DFT results

* Ni8N (space group Fm-3m), +1% uniaxial strain along [001]: PBEsol+DMFT electronic heat capacity coefficient γ 87.138 mJ/(mol K²)
* TaMoSi (space group Pnma): PBEsol+DMFT electronic heat capacity coefficient γ 5.805 mJ/(mol K²)
* LaAuBi (space group C2/m): r2SCAN+rVV10 energy above hull 109 meV/atom, cohesive energy 4.40 eV/atom, states at Fermi level 0.33 per eV per atom, unenhanced Sommerfeld coefficient 2.34 mJ/(mol K²), density 10.93 g/cm³, formation energy with spin-orbit coupling -0.859 eV/atom
* alpha-lanthanum metaborate (LaB3O6): DFT (r2SCAN) vibrational entropy (50 K) 8 J/(mol K), vibrational entropy (100 K) 33 J/(mol K), vibrational entropy (200 K) 89 J/(mol K), vibrational entropy (298 K) 138 J/(mol K), vibrational entropy (600 K) 260 J/(mol K), vibrational entropy (1000 K) 372 J/(mol K)